BaZnO$_2$ (space group P3$_1$21) was studied in r2SCAN+rVV10, where its d$_h$ equals 0.0 pC/N, its highest piezoelectric charge constant in shear equals 23.6 pC/N and its maximum thickness-shear mode (TSM) coupling k² equals 13.7 %.
Within r2SCAN, ZnZrO$_3$ (space group R3c) is found to have a d$_h$ of 12.4 pC/N, an algebraically smallest principal piezoelectric strain constant under a polar-axis field of 4.1 pC/N, a highest piezoelectric charge constant in shear of 7.4 pC/N and a maximum thickness-shear mode (TSM) coupling k² of 1.1 %.